Calculated properties

According to r²SCAN-L, Mg4Ta6Mo6Ag2C9 [No. 12] has a unit cell volume (54 atoms) of 739.3 Å³ and a volume per atom of 13.69 Å³.
At the PBEsol level, rocksalt zirconium monophosphide shows a unit cell volume (8 atoms) of 143.6 Å³.
At the rev-vdW-DF2 level, Pb2Se3 [No. 164] shows a conventional cell volume (Z = 1) of 140.2 Å³.
According to r2SCAN, Y3AuN [No. 63] has a cell volume V of 430.2 Å³ and a number of atoms in the cell of 20.
At the r²SCAN+U level, MgFeGe2O6 [No. 15] shows a cell volume of 446.0 Å³ and a number of atoms in the cell of 40.
At the PBEsol level, lithium arsenate (Li3AsO4) [No. 31] shows a cell volume of 168.6 Å³ and a number of formula units Z of 2.
According to rev-vdW-DF2, PbICl [Pnma] has a cell volume V of 362.9 Å³, a number of atoms in the cell of 12 and a volume per atom of 30.24 Å³.
According to r²SCAN+rVV10, In3BrCl3 [R3c] has a cell volume (hexagonal axes) of 1144 Å³ and a number of atoms in the cell of 42.
According to r2SCAN, SnGeO4 [No. 113] has a unit cell volume (12 atoms) of 128.4 Å³ and a volume per atom of 10.70 Å³.
At the HSE06 level, cubic perovskite lead metagermanate shows a cell volume (Z = 1) of 56.37 Å³.
At the GFN1-xTB (tight binding) level, AlB5N6 [No. 189] shows a unit cell volume of 124.8 Å³ and a number of atoms in the cell of 12.
According to r²SCAN+rVV10, CuRu2OI6 [No. 10] has a unit cell volume of 1172 Å³ and a number of atoms in the cell of 40.